Calculated properties

- InGaS3 in P61: DFT-r2SCAN electron polaron coupling constant α 0.795, electron-polaron binding energy Eb 28 meV, polaronic electron mass 0.29 m0, averaged LO-phonon energy ELO 35 meV
- ScIn(AsO4)2 in I-4m2: DFT-r2SCAN electron polaron coupling constant α 1.61, electron-polaron binding energy Eb 108 meV, polaronic electron mass 0.50 m0, hole–LO-phonon Fröhlich coupling αh 4.59, polaron binding energy for holes 325 meV, averaged LO-phonon energy ELO 66 meV
- antifluorite Rb2O in Fm-3m: r²SCAN+rVV10 and r²SCAN electron polaron coupling constant α 2.19, electron-polaron binding energy Eb 88 meV, polaronic electron mass 0.55 m0, hole–LO-phonon Fröhlich coupling αh 7.01, averaged LO-phonon energy ELO 39 meV
- tetragonal ZnGa2S4 in P-42m, #111: DFT-r2SCAN electron polaron coupling constant α 0.628, electron-polaron binding energy Eb 24 meV, polaronic electron mass 0.26 m0, hole–LO-phonon Fröhlich coupling αh 1.34, polaron binding energy for holes 52 meV, hole-polaron mass m_pol 1.0 m0
- NaInS2 in R-3m: DFT-r2SCAN electron polaron coupling constant α 1.46, electron-polaron binding energy Eb 55 meV, polaronic electron mass 0.56 m0, hole–LO-phonon Fröhlich coupling αh 2.36, polaron binding energy for holes 90 meV, hole-polaron mass m_pol 1.7 m0
- monoclinic BaLa2WO7 in P2_1/c, #14: DFT-r2SCAN electron polaron coupling constant α 5.42, electron-polaron binding energy Eb 357 meV, averaged LO-phonon energy ELO 61 meV
- BSeF in R3m: r²SCAN+rVV10 and r²SCAN electron polaron coupling constant α 0.518, electron-polaron binding energy Eb 43 meV, polaronic electron mass 0.47 m0, hole–LO-phonon Fröhlich coupling αh 0.485, polaron binding energy for holes 41 meV
- monoclinic Be2Ge2AsP3 in C2, #5: DFT-r2SCAN electron polaron coupling constant α 0.117, electron-polaron binding energy Eb 5.4 meV, hole–LO-phonon Fröhlich coupling αh 0.116, polaron binding energy for holes 5.4 meV, averaged LO-phonon energy ELO 46 meV